First-principles data

| Compound | Symmetry | Theory | Result |
|---|---|---|---|
| ordered W₀.₅Mo₀.₅Se₂ | Pmma, No. 51 | PBE+D3(BJ) | unit cell volume 237.3 Å³; number of atoms in the cell 12; volume per atom 19.77 Å³ |
| Co2Si | P63/mmc | CHGNet 0.3.0 (machine-learned potential) | conventional cell volume (6 atoms) 64.41 Å³ |